First-principles data

We ran r²SCAN on neutral O in an interstitial position in trigonal HfWC (#156) (27-atom supercell) and found that its maximum displacement of a host atom from its unrelaxed position is 2.119 Å. We ran GGA-PBE on neutral H in an interstitial position in monoclinic yttrium tantalate (#4) (24-atom supercell) and found that its maximum displacement of a host atom from its unrelaxed position is 0.231 Å. We ran GGA-PBE on neutral interstitial O in orthorhombic LaZnPO (#59) (+0.5% biaxial strain in the (100) plane of the ordered structure, 32-atom supercell) and found that its maximum displacement of a host atom from its unrelaxed position is 0.428 Å. When neutral interstitial P in rhombohedral Ga2NP (#160) (28-atom supercell) is calculated with GGA-PBE, the maximum displacement of a host atom from its unrelaxed position is 0.981 Å. When neutral H in an interstitial position in trigonal ordered Ge0.25Si0.75 (#156) (48-atom supercell) is calculated with GGA-PBEsol, the maximum displacement of a host atom from its unrelaxed position is 0.465 Å. When neutral Cu in an interstitial position in hexagonal TaMoS2Te2 (#187) (24-atom supercell) is calculated with PBE+D3(BJ), the maximum displacement of a host atom from its unrelaxed position is 0.365 Å. When neutral interstitial Si in rhombohedral ordered Ge0.2Si0.8 (#160) (40-atom supercell) is calculated with GGA-PBEsol, the maximum displacement of a host atom from its unrelaxed position is 0.208 Å. We ran GGA-PBEsol on a neutral C interstitial in MoSiC2 (P63mc) (32-atom cell) and found that its maximum displacement of a host atom from its unrelaxed position is 0.689 Å. We ran GGA-PBEsol on neutral interstitial Nb in alpha-diniobium carbide (#62) (24-atom supercell) and found that its maximum displacement of a host atom from its unrelaxed position is 2.468 Å.